First-principles data

rhombohedral ThRh4Zn3 in R-3m by r²SCAN → net magnetic moment per f.u. 0.00 μ_B
hexagonal ScHfN2 in P63/mmc by r²SCAN (remark: the magnetic order is undecided) → magnetic moment per formula unit 0.21 μB
trigonal NbW3CrN5 in P3m1 by r²SCAN (remark: another spin order may be lower) → magnetic moment 1.72 μB/formula unit
triclinic Ag2BiIClF3 in P-1 by HSE → total magnetic moment 0.00 μB/formula unit
tetragonal YTc2Si2 in I4/mmm by r²SCAN (remark: the magnetic order is undecided) → net magnetic moment 0.52 μB per formula unit
orthorhombic Dy6Ni2Si in Immm by r²SCAN (remark: 4f moments left out) → total magnetic moment 0.00 μB/formula unit
orthorhombic Al2RuO5 in Cmcm by r²SCAN → magnetic moment 0.00 μB per formula unit
tetragonal UPt2Zn4 in P42/mnm by r²SCAN → magnetic moment per formula unit 0.00 μB
orthorhombic SrMg2Ge2O7 in Cmcm by r²SCAN → magnetic moment 0.00 μB per formula unit
LiBe4H4(BH4)5 in I-4 by r²SCAN → total magnetic moment per formula unit 0.00 μB
RuTaO4 in P21/c by LAK (remark: another spin order may be lower) → magnetic moment per formula unit 1.00 μB
W2V2STe7 in P3m1 by rev-vdW-DF2 (remark: another spin order may be lower) → net moment per formula unit 1.50 μB
hexagonal Ni9In7Ga2 in P6/mmm by r²SCAN → magnetic moment 0.00 μB per formula unit
orthorhombic Nb3Ir5 in Cmmm by r²SCAN → net magnetic moment 0.00 μB/formula unit
hexagonal HfZr3 in P-6m2 by r²SCAN → total spin moment per formula unit 0.00 μB
monoclinic Sm2Ge2O7 in P21/c by r²SCAN (remark: 4f moments left out) → total magnetic moment 0.00 μB/formula unit
monoclinic Fe2Pt2Ni3 in C2/m by r²SCAN → total magnetic moment per formula unit 8.93 μB
cubic Gd3Sc5O12 in Ia-3d by r²SCAN (remark: the magnetic order is undecided) → total spin moment 0.00 μB per formula unit
tetragonal Sc4IrIn3 in P4/mmm by r²SCAN → magnetic moment 0.00 μB per formula unit
orthorhombic Y3Cu4Si4 in Immm by r²SCAN → total spin moment 0.00 μB/formula unit
Co5Si3 in Pbam by r²SCAN → total spin moment per formula unit 0.00 μB
rhombohedral NdMgAlGeTe2 in R-3m by r²SCAN (remark: 4f moments left out) → total magnetic moment 0.00 μB per formula unit
Na2FeSnS4 in I-4 by r2SCAN+rVV10 → net magnetic moment per f.u. 4.0 μ_B
tetragonal Ba7PbBi2O2 in I4/mmm by r²SCAN → net moment per formula unit 0.00 μB
NiPt in R-3m by LDA → total spin moment 0.94 μB per formula unit
rhombohedral TiVO3 in R3c by HSE → magnetic moment 0.00 μB/formula unit
ZrFe6Ge6 in P6/mmm by GGA-PBE → total spin moment per formula unit 0.00 μB
rhombohedral Fe4RhAl2 in R-3m by r²SCAN → magnetic moment 0.00 μB/formula unit
tetragonal Rb2SrP4O12 in I-4 by HSE → total spin moment 0.00 μB/formula unit
delafossite CuFeO2 by r2SCAN+U → magnetic moment 0.00 μB per formula unit
L12 ScRh3 by SCAN → total magnetic moment 0.00 μB/formula unit
orthorhombic Be2HfZrTe2 in Amm2 by r2SCAN+rVV10 → magnetic moment 0.00 μB/formula unit